First-principles data

BrNi3PSb2 in No. 5 by MACE-MPA-0 (machine-learned potential) => cell volume V (Z = 4) 526.5 Å³
CdS6Zn5 in No. 146 by r2SCAN => conventional cell volume (hexagonal axes) 736.3 Å³, number of formula units Z 3
Ag4O5Te in No. 87 by PBEsol => unit-cell volume 268.3 Å³, number of atoms in the cell 20, volume per atom 13.41 Å³
RbTe2Y in No. 160 by r2SCAN => cell volume V (hexagonal axes) 454.0 Å³, number of formula units Z 3
Ba2HfMnO6 in Fm-3m by PET-OMat-S (machine-learned potential) (remark: not the ground state) => conventional cell volume 539.4 Å³, number of atoms in the cell 40, volume per atom 13.48 Å³
In3P2Sb in No. 156 by PBE+D4 => volume of the conventional unit cell (6 atoms) 172.6 Å³
NaFeO2 in P41212 by PBE+U => unit-cell volume (16 atoms) 232.0 Å³
AsSr in No. 71 by r2SCAN => conventional cell volume 262.7 Å³, number of formula units Z 4
CuIrW2 in No. 69 by optB88-vdW => unit-cell volume (16 atoms) 234.5 Å³
Ni2TaZr3 in No. 42 by HSEsol => unit cell volume 406.6 Å³, number of formula units Z 4, volume per atom 16.94 Å³
β-F6Na2Th by HSE06 => cell volume (Z = 1) 120.4 Å³
Ge3Ti3V2 in No. 193 by r2SCAN => conventional cell volume 242.2 Å³, number of atoms in the cell 16
InLaS2 in No. 166 by PBEsol => volume of the conventional unit cell (hexagonal axes, 12 atoms) 391.9 Å³
Sb3ScSe3Te3 in No. 160 by rev-vdW-DF2 => volume of the conventional unit cell (hexagonal axes) 892.3 Å³, number of atoms in the cell 30, volume per atom 29.74 Å³
AlNbW6 in No. 166 by MS1 => unit-cell volume (hexagonal axes, Z = 3) 378.6 Å³
F6HfHg in No. 148 by r2SCAN (remark: doubtful: it relaxed to a cell whose proportions differ from the given one's by over 8%) => cell volume V (hexagonal axes) 390.2 Å³, number of atoms in the cell 24
La12Si5Sn in No. 71 by r2SCAN => conventional cell volume 1104 Å³, number of formula units Z 2
cuprite (red copper oxide) by r2SCAN => cell volume (6 atoms) 77.25 Å³
InNSc2Y in No. 123 by SevenNet-0 (machine-learned potential) => cell volume V (5 atoms) 98.32 Å³
Ge2Mn2Na in No. 139 by r2SCAN => unit cell volume 188.1 Å³, number of atoms in the cell 10
N4NbTaV2 in No. 156 by SevenNet-l3i5 (machine-learned potential) => unit-cell volume (8 atoms) 95.01 Å³
nordenskiöldine (B2CaO6Sn) by r2SCAN => volume of the unit cell (hexagonal axes, Z = 3) 330.3 Å³
BaCoO2 in C2/c by r2SCAN => unit-cell volume 529.3 Å³, number of atoms in the cell 32
Ag2NbO3 in No. 14 by r2SCAN => unit-cell volume (24 atoms) 340.3 Å³
SbSn4Te7 in No. 164 by r²SCAN+rVV10 => cell volume V 384.7 Å³, number of atoms in the cell 12, volume per atom 32.06 Å³
AgBi2K2Rb3 in No. 166 by HSE06 => volume of the unit cell (hexagonal axes) 1010 Å³, number of atoms in the cell 24
N3NbV2 in No. 187 by PBE => cell volume V (Z = 1) 56.80 Å³, volume per atom 9.466 Å³
BGaP2 in No. 156 by r2SCAN => conventional cell volume (Z = 1) 63.04 Å³
Mo3Ru2N in P4132 by r2SCAN => cell volume V (Z = 4) 313.7 Å³
AgLaO2 in No. 166 by r2SCAN => unit cell volume (hexagonal axes, 12 atoms) 233.3 Å³, volume per atom 19.44 Å³
Pb4S3Se in No. 11 by PBEsol => conventional cell volume 422.3 Å³, number of atoms in the cell 16
Ga2O8SbTa in No. 65 by PBEsol => unit-cell volume (24 atoms) 261.2 Å³, volume per atom 10.88 Å³